| Compound | Space group | Theory | Remark | Result |
|---|---|---|---|---|
| CdPb2Zn2Se5 | R3m | GGA-PBEsol | - | unit-cell volume (hexagonal axes, 30 atoms) 868.1 Å³ |
| Mn2CuPbAgTe4 | Fmm2, no. 42 | r²SCAN | - | unit-cell volume (Z = 4) 1127 Å³; volume per atom 31.31 Å³ |
| Ti2MgN | P63/mmc, no. 194 | r²SCAN | - | unit-cell volume (8 atoms) 117.0 Å³ |
| TaHfN | P4/nmm, no. 129 | MACE-MPA-0 (machine-learned potential) | - | cell volume 83.29 Å³; number of atoms in the cell 6 |
| Ta2TiO6 | C2/m, no. 12 | r²SCAN+U | - | volume of the conventional unit cell (36 atoms) 414.7 Å³; volume per atom 11.52 Å³ |
| Al2CaSiO6 | P-1, no. 2 | r²SCAN | - | volume of the unit cell 211.0 Å³; number of atoms in the cell 20; volume per atom 10.55 Å³ |
| Sc3Pt4Ba8O18 | Pm-3m, no. 221 | r²SCAN | - | volume of the unit cell 547.5 Å³; number of formula units Z 1 |
| TiYLaO5 | P21/m, no. 11 | r²SCAN | - | unit-cell volume (16 atoms) 230.7 Å³ |
| InAu6La2 | Fm-3m, no. 225 | r²SCAN | - | volume of the unit cell 841.6 Å³; number of formula units Z 4 |
| W2V2CN3 | Pmm2, no. 25 | GGA-PBEsol | - | unit cell volume (8 atoms) 74.96 Å³ |
| MnCo4Fe4 | I4/mmm | GGA-PBEsol | doubtful | cell volume V 182.6 Å³; number of atoms in the cell 18; volume per atom 10.14 Å³ |
| SnNa4Se4 | P-421c, no. 114 | DFT-LDA | - | cell volume (18 atoms) 457.5 Å³ |
| MgP2 | Pna21, no. 33 | GGA-PBEsol | - | unit-cell volume 274.8 Å³; number of formula units Z 4 |
| Al12MoCrTi2 | P4/mmm, no. 123 | GGA-PBEsol | - | unit-cell volume (16 atoms) 240.1 Å³ |
| ordered CaSnAs0.5P0.5 | P4mm, no. 99 | PET-OMAD-S (machine-learned potential) | - | volume of the conventional unit cell 154.0 Å³; number of atoms in the cell 6; volume per atom 25.67 Å³ |
| Ni2PdRuB2 | Fmm2, no. 42 | r²SCAN | - | cell volume V (Z = 4) 242.5 Å³ |